We ran optB88-vdW on Ti2HfGa5 (I4mm, tetragonal) (remark: doubtful: it includes the strain energy of another functional's geometry) and found that its ΔH_f is -0.30 eV atom⁻¹.

We ran r2SCAN meta-GGA on Ti3NbMn4 (Pmmm, orthorhombic) (remark: doubtful: it includes the strain energy of another functional's geometry) and found that its ΔH_f is -0.05 eV atom⁻¹.

We ran BEEF-vdW on spinel CdCr2Se4 (Fd-3m) and found that its ΔH_f is -0.59 eV atom⁻¹.

When Pd5Li (Cmmm, orthorhombic) is calculated with r2SCAN meta-GGA, the ΔH_f is -0.17 eV atom⁻¹.